Q: What does PBEsol give for tetragonal MoRh₂Al [I4/mmm, no. 139]?
A: The magnetic moment per formula unit is 0.22 μB.